MnInV2O8 (C2/m) was studied in GGA-PBEsol (remark: another spin order may be lower), where its total spin moment equals 4.00 μB/formula unit.
Within GGA-PBEsol, Co2AuCuN (P4/mmm, #123) (remark: another spin order may be lower) is found to have a magnetic moment of 2.14 μB per formula unit.
Within mBEEF, Fe5Si (P-3m1, #164) is found to have a net moment per formula unit of 12.25 μB.
Lu4Sc4GaAl7O24 (I4_1/a, #88) was studied in HSE, where its net moment equals 0.00 μB/formula unit.
Fe2Ga3 (P-3m1, #164) was studied in optB88-vdW (remark: other calculations of this phase find no net moment), where its magnetic moment equals 3.87 μB/formula unit.
Within r²SCAN, AuAlSi (F-43m, #216) is found to have a magnetic moment per formula unit of 0.00 μB.
Within r2SCAN+rVV10, MgTe (Pnnm, #58) is found to have a total spin moment per formula unit of 0.00 μB.
Hg3S2F2 (I2_13, #199) was studied in r²SCAN, where its magnetic moment per formula unit equals 0.00 μB.